DFT results

[r2SCAN+rVV10] ordered Cs0.5Li0.5Br [P4/nmm]: bulk modulus = 18 GPa